DFT results

At the HSE06 with spin–orbit coupling level, CdAlBiTe (cadmium aluminum bismuth telluride) (space group R3m) shows a undoped Seebeck coefficient with scattering by density of states (300 K) of -174 μV/K, a undoped Seebeck coefficient with scattering by density of states (600 K) of -94 μV/K and a undoped Seebeck coefficient with scattering by density of states (900 K) of -67 μV/K. According to r2SCAN with spin–orbit coupling, BaYAuSe$_{3}$ (barium yttrium gold selenide) (space group Cmcm) has a undoped Seebeck coefficient with scattering by density of states (900 K) of 179 μV/K. According to r2SCAN with spin–orbit coupling, NbP (niobium phosphide) (space group I4$_{1}$md) (remark: The undoped crystal's own electrons and holes change the coefficient by 10 μV/K or more up to 10²⁰ per cm³ at 300 K, up to 10²⁰ at 600 K and up to 10²¹ at 900 K, and the second set's often at heavier doping and lower temperature too. Those values, of which some even have their sign reversed, hang on the overlap, and on giving electrons and holes the same relaxation time. r2SCAN can close a real gap. HSE06 gives these bands no gap) has a undoped Seebeck coefficient with scattering by density of states (300 K) of 9 μV/K, a undoped Seebeck coefficient with scattering by density of states (600 K) of 9 μV/K and a undoped Seebeck coefficient with scattering by density of states (900 K) of 6 μV/K. According to r2SCAN with spin–orbit coupling, Cu$_{3}$AsS$_{4}$ (space group P$\bar{4}$3m) (remark: The undoped crystal's own electrons and holes change the coefficient by 10 μV/K or more up to 10²¹ per cm³ at 300 K, up to 10²¹ at 600 K and up to 10²¹ at 900 K, and the second set's often at heavier doping and lower temperature too. Those values hang on the overlap, and on giving electrons and holes the same relaxation time. r2SCAN can close a real gap. HSE06 gives these bands no gap) has a undoped Seebeck coefficient with scattering by density of states (300 K) of 2 μV/K, a undoped Seebeck coefficient with scattering by density of states (600 K) of -16 μV/K and a undoped Seebeck coefficient with scattering by density of states (900 K) of -27 μV/K. At the HSE06 with spin–orbit coupling level, β-SnSe (space group Cmcm) shows a undoped Seebeck coefficient with scattering by density of states (300 K) of 478 μV/K, a undoped Seebeck coefficient with scattering by density of states (600 K) of 160 μV/K and a undoped Seebeck coefficient with scattering by density of states (900 K) of 31 μV/K. At the r2SCAN with spin–orbit coupling level, Mg$_{2}$ZnP$_{2}$ (magnesium zinc phosphide) (space group P3m1) shows a undoped Seebeck coefficient with scattering by density of states (900 K) of -422 μV/K. According to r2SCAN with spin–orbit coupling, alpha-GeTe (space group R3m) (remark: The undoped crystal's own electrons and holes change the coefficient by 10 μV/K or more up to 10¹⁸ per cm³ at 600 K and up to 10¹⁹ at 900 K, and the second set's often at heavier doping and lower temperature too. Those values hang on the gap, and on giving electrons and holes the same relaxation time. r2SCAN usually makes a gap too narrow. HSE06 gives these bands a gap of 0.61 eV) has a undoped Seebeck coefficient with scattering by density of states (300 K) of -312 μV/K, a undoped Seebeck coefficient with scattering by density of states (600 K) of -98 μV/K and a undoped Seebeck coefficient with scattering by density of states (900 K) of -8 μV/K. According to HSE06 with spin–orbit coupling, CsGeTaS$_{5}$ (space group P$\bar{1}$) has a undoped Seebeck coefficient with scattering by density of states (900 K) of -926 μV/K. At the r2SCAN with spin–orbit coupling level, Sr2BiAlS5 (space group Cmc21) shows a undoped Seebeck coefficient with scattering by density of states (900 K) of -502 μV/K. At the r2SCAN with spin–orbit coupling level, wurtzite CdO (space group P6$_{3}$mc) (remark: The undoped crystal's own electrons and holes change the coefficient by 10 μV/K or more up to 10¹⁹ per cm³ at 300 K, up to 10²⁰ at 600 K and up to 10²⁰ at 900 K, and the second set's often at heavier doping and lower temperature too. Those values, of which some even have their sign reversed, hang on the gap, and on giving electrons and holes the same relaxation time. r2SCAN usually makes a gap too narrow. HSE06 gives these bands a gap of 1.10 eV) shows a undoped Seebeck coefficient with scattering by density of states (300 K) of -201 μV/K, a undoped Seebeck coefficient with scattering by density of states (600 K) of -96 μV/K and a undoped Seebeck coefficient with scattering by density of states (900 K) of -69 μV/K. At the HSE06 with spin–orbit coupling level, YRh3C (space group Pm-3m) shows a undoped Seebeck coefficient with scattering by density of states (300 K) of 16 μV/K, a undoped Seebeck coefficient with scattering by density of states (600 K) of 70 μV/K and a undoped Seebeck coefficient with scattering by density of states (900 K) of 75 μV/K. At the r2SCAN with spin–orbit coupling level, MgHgTe$_{2}$ (magnesium mercury telluride) (space group I$\bar{4}$2d) shows a undoped Seebeck coefficient with scattering by density of states (600 K) of -875 μV/K and a undoped Seebeck coefficient with scattering by density of states (900 K) of -580 μV/K. According to HSE06 with spin–orbit coupling, FeSi-type RuSi (space group P213) has a undoped Seebeck coefficient with scattering by density of states (600 K) of 371 μV/K and a undoped Seebeck coefficient with scattering by density of states (900 K) of 232 μV/K. At the HSE06 with spin–orbit coupling level, Hg2Ge2AsP3 (space group C2) shows a undoped Seebeck coefficient with scattering by density of states (300 K) of -817 μV/K, a undoped Seebeck coefficient with scattering by density of states (600 K) of -409 μV/K and a undoped Seebeck coefficient with scattering by density of states (900 K) of -262 μV/K. At the r2SCAN with spin–orbit coupling level, HgAl2Se4 (space group Fd-3m) (remark: The undoped crystal's own electrons and holes change the coefficient by 10 μV/K or more up to 10¹⁸ per cm³ at 900 K, and the second set's often at heavier doping and lower temperature too. Those values hang on the gap, and on giving electrons and holes the same relaxation time. r2SCAN usually makes a gap too narrow. HSE06 gives these bands a gap of 1.27 eV) shows a undoped Seebeck coefficient with scattering by density of states (600 K) of -628 μV/K and a undoped Seebeck coefficient with scattering by density of states (900 K) of -389 μV/K. According to r2SCAN with spin–orbit coupling, Sr$_{6}$P$_{3}$N (space group R$\bar{3}$) (remark: The undoped crystal's own electrons and holes change the coefficient by 10 μV/K or more up to 10¹⁸ per cm³ at 900 K, and the second set's often at heavier doping and lower temperature too. Those values hang on the gap, and on giving electrons and holes the same relaxation time. r2SCAN usually makes a gap too narrow; The holes are so heavy that they may hop rather than move in bands, which the calculation assumes) has a undoped Seebeck coefficient with scattering by density of states (900 K) of -608 μV/K.